First-principles data

We ran MACE-MPA-0 (machine-learned potential) on CuHg2InSe4 (Cm) and found that its unit cell volume (Z = 2) is 450.0 Å³.